First-principles data

r2SCAN predicts that Ag2 Bi1 Mg2 [P4/mbm, #127] has a field gradient Vzz (Mg) of 1.56 ×10²¹ V/m², a field gradient's asymmetry (Mg) of 0.31, a quadrupole coupling size (Mg) of 7.49 MHz, a highest NQR line (Mg) of 2.21 MHz, a field gradient Vzz (Ag) of -4.26 ×10²¹ V/m² and a field gradient's asymmetry (Ag) of 0.11.